[MACE-MPA-0 (machine-learned potential)] Al3GaAs4 (P3m1, #156): mean atomic volume = 24 Å³/atom
[DFT (LDA)] 2H-tin disulfide (P-3m1, #164), at a pressure of 4.5 GPa: mean atomic volume = 20 Å³/atom
[DFT-HSE06] thortveitite-type magnesium pyroarsenate (C2/m, #12), (1 1 0) facet, 10.3 Å slab (remark: doubtful: the cells may differ in a second way, such as a distortion that only some of them made, so their differences needn't come from the stated change): calculated energy band gap = 5.0 eV
[optB86b-vdW] O2H5Cl (C2/m, #12), treated as non-magnetic: mass density = 1.56 g cm⁻³ [measured: O2H5Cl (solid, P21/c): density = 1.46 g/cm³]
[DFT-r2SCAN] β-silicon carbide, under uniaxial strain of +2% in the [110] direction, other dimensions fixed: CBM effective mass = 0.30 m₀ [measured: unstrained SiC (3C, F-43m): electron mass = 0.32 m_e (conductivity)]
[DFT-PBE] MnNiAs (F-43m): mass density = 7.00 g cm⁻³, energy above the convex hull of competing phases = 24 meV per atom, cohesion energy = 4.09 eV/atom, density of states at the Fermi level = 0.28 per eV per atom
[PBE+D3(BJ)] W2Mo2STe7 (Pm, #6), free-standing 2D crystal, 2-layer-thick film: cleavage energy = 0.6 J/m^2
[DFT-r2SCAN] La2O2BrCl (P4mm, #99): mass density = 5.67 g cm⁻³, energy above the convex hull of competing phases = 5 meV per atom, cohesion energy = 6.09 eV/atom